DFT results

When γ-Ca<sub>2</sub>SiO<sub>4</sub> [Pnma, no. 62] is calculated with rigid-ion Morse (force field), the volume of the unit cell (Z = 4) is 387.9 Å³ and the volume per atom is 13.85 Å³. When intermetallic Na<sub>2</sub>PbBi [Fm-3m, no. 225] is calculated with r2SCAN+rVV10, the volume of the unit cell (Z = 4) is 436.5 Å³ and the volume per atom is 27.28 Å³.